DFT results

We ran r2SCAN on a nearest-neighbor Ge_Ga–Zn_Ga pair in beta-gallia and found that its minimum energy found with respect to the nearest pair for charge 0 and defect–defect distance 4.34 Å is 0.25 eV.